Calculated properties

When Ag1 In1 Sn1 (F4̄3m, #216) is calculated with DFT (LDA), the ΔE_f is 0.0 eV per atom.